Calculated properties

[r²SCAN] BeZrN2 (space group P3m1, #156): volume of the unit cell (4 atoms) = 42.60 Å³
[r²SCAN+D4] niobium(IV) selenide (NbSe2) (space group P-3m1, #164): volume of the unit cell = 278.9 Å³, number of formula units Z = 4, volume per atom = 23.24 Å³
[MS0] Cs2ScRuO6 (space group Fm-3m, #225): unit-cell volume (Z = 4) = 564.4 Å³
[RPBE] copper indium ditelluride (CuInTe2) (space group I-42d, #122): conventional cell volume = 521.1 Å³, number of formula units Z = 4, volume per atom = 32.57 Å³
[MACE-MPA-0 (machine-learned potential)] AuSn2 (space group R-3m, #166) (remark: doubtful): unit cell volume (hexagonal axes) = 236.1 Å³, number of atoms in the cell = 9, volume per atom = 26.24 Å³
[PBEsol] LiSnGaF6 (space group P312, #149): volume of the unit cell = 118.6 Å³, number of formula units Z = 1
[r²SCAN] CuHfNS (space group R-3m, #166): volume of the unit cell (hexagonal axes) = 336.2 Å³, number of formula units Z = 6
[r²SCAN+D4] RbK4F5 (space group C2/m, #12): cell volume V = 387.5 Å³, number of formula units Z = 2, volume per atom = 19.37 Å³
[r²SCAN] Y2Sc5InN8 (space group Cmmm, #65): volume of the conventional unit cell (32 atoms) = 399.3 Å³
[r²SCAN] Hf3Zn2N (space group Fd-3m, #227): unit-cell volume = 1683 Å³, number of atoms in the cell = 96
[r²SCAN] In2GaB2N5 (space group R3m, #160): conventional cell volume (hexagonal axes, Z = 3) = 323.6 Å³
[r²SCAN] sphalerite-type cadmium(II) selenide: cell volume = 230.7 Å³, number of formula units Z = 4
[GFN1-xTB (tight binding)] IrCo3Si8 (space group Cmmm): volume of the conventional unit cell = 345.0 Å³, number of atoms in the cell = 24, volume per atom = 14.37 Å³
[r²SCAN] phosphorus(V) nitride (P3N5) (space group P2_1/c, #14): unit cell volume = 337.9 Å³, number of atoms in the cell = 32, volume per atom = 10.56 Å³
[r²SCAN] Li6Y(BO3)3 (space group P21/c): unit cell volume = 747.8 Å³, number of formula units Z = 4
[MS2] YPt2Zn (space group P4/mmm, #123): volume of the conventional unit cell = 68.52 Å³, number of formula units Z = 1
[PBE] LaNi4B4 (space group P42/n): unit cell volume = 198.5 Å³, number of atoms in the cell = 18, volume per atom = 11.03 Å³
[HSEsol] Rb2As3 (space group Fmmm, #69): unit-cell volume (Z = 8) = 1388 Å³
[PBEsol] La2AgAuIn2Ga4 (space group C2, #5): cell volume (Z = 2) = 431.8 Å³, volume per atom = 21.59 Å³
[HSE06] Ge3Al5 (space group Cmmm, #65) (remark: doubtful: it relaxed to a cell whose proportions differ from the given one's by over 8%): conventional cell volume (Z = 2) = 274.9 Å³, volume per atom = 17.18 Å³
[r²SCAN+rVV10] LaNi4B (space group P6/mmm, #191): volume of the unit cell = 152.8 Å³, number of atoms in the cell = 12, volume per atom = 12.73 Å³
[BKS (force field)] alpha-cristobalite SiO2 (space group P41212): cell volume V (Z = 4) = 158.1 Å³
[HSE06] Rb2KTa3O9 (space group P3m1, #156): volume of the conventional unit cell (Z = 1) = 195.6 Å³, volume per atom = 13.04 Å³
[LDA] Pt2Ni2Ga3Al3 (space group Pm, #6): unit-cell volume = 143.9 Å³, number of formula units Z = 1, volume per atom = 14.39 Å³
[PET-OMat-S (machine-learned potential)] alpha-germanium(II) telluride: unit cell volume (hexagonal axes, Z = 3) = 170.0 Å³
[r²SCAN+U] Ca4CoO6 (space group R-3c, #167): unit cell volume (hexagonal axes, 66 atoms) = 796.0 Å³
[r²SCAN+rVV10] Ti2TaS5 (space group Aem2, #39): cell volume V (Z = 8) = 1157 Å³
[r²SCAN] Ba3NiNb2O9 (space group P-3m1): conventional cell volume = 203.2 Å³, number of atoms in the cell = 15, volume per atom = 13.55 Å³
[GFN1-xTB (tight binding)] WSSe (space group P-6m2): cell volume V = 107.1 Å³, number of atoms in the cell = 6
[r²SCAN+rVV10] AcCrHO2 (space group P4_2/mnm, #136): volume of the unit cell = 246.6 Å³, number of atoms in the cell = 20, volume per atom = 12.33 Å³
[PBE] carbon (C) (space group Fd-3m, #227): unit cell volume = 45.56 Å³, number of atoms in the cell = 8
[HSE06] WMoRh2 (space group P4/mmm): volume of the unit cell (4 atoms) = 57.40 Å³